Simulation summary

r2SCAN gives the 193Ir Mössbauer spectrum of Zr5TiIr6 (space group C2/m) a mean isomer shift δ with respect to metallic iridium of 1.61 mm/s.
r2SCAN gives the 193Ir Mössbauer spectrum of Hf4Ir5Zn (space group P4/mmm) a mean isomer shift δ with respect to metallic iridium of 0.96 mm/s.